Simulation summary

- chalcopyrite ZnGeP2 [No. 122]: r²SCAN (remark: signs depend on the cell's orientation) electronic contribution to the Pockels coefficient r63 -3.02 pm/V, electronic contribution to the Pockels coefficient r41 -2.95 pm/V